First-principles data

C3 O1 Zr4 (Cmmm)
functional: PET-OMAD-S (machine-learned potential)
unit cell volume (Z = 2): 199.4 Å³
volume per atom: 12.46 Å³

MgNb2Rh3 (P4/mmm)
functional: mBEEF
unit cell volume (6 atoms): 90.96 Å³

AgCu2In5 (Cm)
functional: DFT-HSE06
unit cell volume: 334.3 Å³
number of atoms in the cell: 16

Ag2 Al1 Au2 (C2/m)
functional: DFT (LDA)
unit cell volume (Z = 2): 160.1 Å³

LuTe (P-6m2)
functional: HISS
unit cell volume: 55.54 Å³
number of formula units Z: 1

As2 W1 (P6_3/mmc)
functional: r2SCAN-L
unit cell volume: 117.4 Å³
number of formula units Z: 2

mullite-type PrMn2O5
functional: r2SCAN+U
unit cell volume: 378.2 Å³
number of atoms in the cell: 32

K1 N2 V1 (I4_1/amd)
functional: WC
unit cell volume (16 atoms): 278.3 Å³

WMoS3Se (P3m1)
functional: GFN1-xTB (tight binding)
unit cell volume: 213.1 Å³
number of atoms in the cell: 12

C2 La1 Na1 O6 (Pmc2_1)
functional: DFT-HSE06
unit cell volume: 241.4 Å³
number of atoms in the cell: 20

AgLuS2 (R-3m)
functional: DFT-PBE
unit cell volume (hexagonal axes, 12 atoms): 310.4 Å³

Be1 H2 (I-42d)
functional: DFT-HSE06
unit cell volume (Z = 4): 97.23 Å³